Calculated properties

Q: What does r2SCAN+D3(BJ)-ATM give for CsIrTe2 (R-3m) (+2.25% uniaxial strain along [0001])?
A: The min. optical phonon freq. at Γ (imag. as negative) is 47.83 cm-1.

Q: What does HSE06+D3 give for AsSeCl (P3m1)?
A: The min. optical phonon freq. at Γ (imag. as negative) is 89.00 cm-1.

Task: estimate the r²SCAN result for MgS (R3m).
Answer: min. optical phonon freq. at Γ (imag. as negative) 79.39 cm-1, direction-averaged optical dielectric constant 3.759, directionally averaged long-wavelength refractive index 1.939 and birefringence n$_{∥}$ − n$_{⊥}$ relative to the optic axis 0.014
In the lab, MgS (B1, Fm-3m) shows a refractive index of 2.271 (at 589 nm). In the lab, MgS (rock salt, Fm-3m) shows an electronic permittivity of 5.1.

Task: estimate the HSE result for A15 V$_{3}$Ir.
Answer: min. optical phonon freq. at Γ (imag. as negative) 149.4 cm-1

Task: estimate the r²SCAN result for CaAg$_{2}$Zn$_{2}$ (I4/mmm).
Answer: min. optical phonon freq. at Γ (imag. as negative) 84.92 cm-1

Task: estimate the PET-OMat-S (machine-learned potential) result for ordered YFe$_{2}$Si$_{1.5}$Ge$_{0.5}$ (Amm2) ((001) biaxial strain, ε = -1.2%).
Answer: min. optical phonon freq. at Γ (imag. as negative) 102.7 cm-1

Task: estimate the PET-OMat-S (machine-learned potential) result for YPd$_{2}$As$_{2}$ (P$\bar{3}$m1).
Answer: min. optical phonon freq. at Γ (imag. as negative) 68.59 cm-1

Task: estimate the PET-MAD-S 1.6 (machine-learned potential) result for AlB2-type TaB$_{2}$ (P6/mmm).
Answer: min. optical phonon freq. at Γ (imag. as negative) 418.9 cm-1

Task: estimate the PET-OMat-S (machine-learned potential) result for TiNbNi$_{2}$Zn$_{2}$ (P$\bar{3}$m1) (uniaxially strained by +1% along [1$\bar{1}$00]).
Answer: min. optical phonon freq. at Γ (imag. as negative) 89.93 cm-1

Q: What does GGA-PBEsol give for ScFe$_{3}$B$_{2}$ (P6/mmm)?
A: The min. optical phonon freq. at Γ (imag. as negative) is 135.7 cm-1.

Q: What does BLYP give for Sr$_{2}$AuO$_{2}$Br (R$\bar{3}$m)?
A: The min. optical phonon freq. at Γ (imag. as negative) is 47.44 cm-1, the direction-averaged optical dielectric constant is 3.646, the directionally averaged long-wavelength refractive index is 1.909 and the birefringence n$_{∥}$ − n$_{⊥}$ relative to the optic axis is 0.041.

Task: estimate the r²SCAN result for Li$_{3}$IrO$_{4}$ (Cmmm) (remark: not the ground state).
Answer: min. optical phonon freq. at Γ (imag. as negative) 28.67 cm-1

Task: estimate the PET-OMat-S (machine-learned potential) result for Pt$_{2}$CuIn (P4/mmm).
Answer: min. optical phonon freq. at Γ (imag. as negative) 90.00 cm-1

Task: estimate the GGA-PBEsol result for RbTlCuAuI$_{4}$ (C2) ([100] axis strained by +1%, remaining dimensions unchanged).
Answer: min. optical phonon freq. at Γ (imag. as negative) 19.30 cm-1

Q: What does LDA give for cubic diamond (C) (+3.38% shear, axes [001] and [110])?
A: The min. optical phonon freq. at Γ (imag. as negative) is 1279 cm-1, the direction-averaged optical dielectric constant is 5.784 and the directionally averaged long-wavelength refractive index is 2.405.
As measured, unstrained C (diamond, Fd-3m) has an electronic permittivity of 5.66 (square of optical refractive index) and a refractive index of 2.38 (average index).

Task: estimate the GFN1-xTB (tight binding) result for ordered In$_{0.25}$Ga$_{0.75}$As (Pmm2) (ε$_{biax}$ = +1% in the (010) plane, all other strains zero).
Answer: min. optical phonon freq. at Γ (imag. as negative) 40.93 cm-1

Task: estimate the HSE result for CaAuGaAl2 (I4mm).
Answer: min. optical phonon freq. at Γ (imag. as negative) 99.35 cm-1

Q: What does HSE give for Zn₄CuGaAs (P4/mmm, no. 123)?
A: The min. optical phonon freq. at Γ (imag. as negative) is 64.59 cm-1.

Q: What does HSE give for Nb4WCN4 (P-6m2)?
A: The min. optical phonon freq. at Γ (imag. as negative) is 98.22 cm-1.

Task: estimate the HISS+SOC result for HfRu$_{2}$B$_{2}$ (I4/mmm) (under an applied pressure of 12 GPa).
Answer: min. optical phonon freq. at Γ (imag. as negative) 104.2 cm-1

Task: estimate the SevenNet-0 (machine-learned potential) result for Pd$_{3}$Cu$_{5}$ (Cmmm).
Answer: min. optical phonon freq. at Γ (imag. as negative) 66.99 cm-1

Q: What does r²SCAN give for SrBi2Ga2O7 (R32) (on the lattice of SrBi2Al2O7)?
A: The min. optical phonon freq. at Γ (imag. as negative) is -78.43 cm-1, the direction-averaged optical dielectric constant is 3.691, the directionally averaged long-wavelength refractive index is 1.921 and the birefringence n$_{∥}$ − n$_{⊥}$ relative to the optic axis is -0.165.

Q: What does r2SCAN+rVV10 give for SnBi$_{4}$S$_{7}$ (P$\bar{3}$m1) (uniaxially strained by +2.4% along [11$\bar{2}$0])?
A: The min. optical phonon freq. at Γ (imag. as negative) is 15.10 cm-1.

Q: What does GGA-PBEsol give for MgPb$_{2}$Zn$_{2}$Se$_{5}$ (I$\bar{4}$m2)?
A: The min. optical phonon freq. at Γ (imag. as negative) is -33.29 cm-1.